Simulation summary

| formula | symmetry | case | method | mean outward relaxation of the nearest neighbours around the defect [Å] | largest displacement of a host atom [Å] |
|---|---|---|---|---|---|
| W2Mo2GeSi7 | P4mm | neutral Ge-on-Mo antisite (next to 10 Si), 48-atom cell | r2SCAN meta-GGA | 0.074 | 0.079 |
| Cd4Zn2Se5Te | Cm | neutral zinc vacancy defect (next to 3 Se and 1 Te), 36 atoms per supercell | r2SCAN meta-GGA | -0.061 | 0.133 |
| Ti2TaC2N | P-3m1 | neutral nitrogen on the carbon site, 24 atoms per supercell | r2SCAN meta-GGA | 0.019 | 0.022 |
| CaAu10Cu2 | P-1 | neutral gold vacancy defect (12-fold site), 26 atoms per supercell | r2SCAN meta-GGA | -0.061 | 0.284 |
| ordered Ga0.375Al0.625As | Pm | neutral arsenic vacancy defect (site 5 of 8), 64 atoms per supercell | r2SCAN meta-GGA | -0.240 | 0.295 |
| B1 NpS | - | neutral neptunium vacancy defect, 32 atoms per supercell | DFT (PBEsol) | -0.015 | 0.015 |
| Ba2SeH2 | P-3m1 | neutral hydrogen vacancy defect, 30 atoms per supercell | r2SCAN meta-GGA | 0.077 | 0.082 |
| Sc3TaPt12 | P4/mmm | neutral platinum vacancy defect (site 1 of 5), 32 atoms per supercell | r2SCAN meta-GGA | -0.017 | 0.028 |
| Fe4Pt4Ni5 | P-1 | neutral platinum on the iron site, 26 atoms per supercell | r2SCAN meta-GGA | 0.031 | 0.143 |
| RhCo3N | Pm-3m | neutral cobalt on the rhodium site, 40 atoms per supercell | r2SCAN meta-GGA | -0.059 | 0.059 |
| Fe11Co2Pt2Ni | Pmm2 | neutral iron vacancy defect (next to 8 Fe), 32 atoms per supercell | r2SCAN meta-GGA | -0.071 | 0.077 |
| NbFe2Pd | P4/mmm | neutral niobium on the iron site, 32 atoms per supercell | r2SCAN meta-GGA | 0.067 | 0.105 |